First-principles data

Compound  Symmetry  Theory  Result
hexagonal KCuTe  P6_3/mmc, No. 194  r2SCAN  density ρ 4.45 g/cm³; energy relative to competing phases -18 meV/atom; crystal binding energy relative to isolated atoms 3.04 eV atom⁻¹
hexagonal LiSrP  P-62m, No. 189  PBEsol  hole effective mass (harmonic mean over directions) 0.288 m_0; shear modulus (VRH average) 31.72 GPa; Young's modulus (Voigt–Reuss–Hill average) 77.49 GPa; elastic stiffness coefficient c11 73.96 GPa; elastic stiffness coefficient c12 27.54 GPa
monoclinic Li2Mg2HfTeSe4  C2/m, No. 12  r2SCAN  volume per atom 21.8 A^3/atom
Mg3Ga2Al4  P-62m  linear response in PBEsol  electron-phonon mass enhancement parameter λ 0.39
Zn2PCl  Pna21  DD-r²SCANH with spin-orbit coupling  computed bandgap energy 3.65 eV
cubic SrY3Te4  Pm-3m, No. 221  r2SCAN  transparency bandwidth above the lowest plasmon energy 0.00 eV; energy width of the hyperbolic regime 0.00 eV; chroma C* 41; CIELAB lightness 36; CIE a* 36; colour coordinate b* -20
4-nm TiN containing (Hf, S) co-doped Σ5(210) grain boundaries  -  PBE  dissolution energy of Cu 1.54 eV; migration barrier of copper 1.53 eV; EGB 0.177 J m⁻²
orthorhombic Rb2PtAs2  Cmmm, No. 65  PBE  magnetic moment per atom 0.00 μB/atom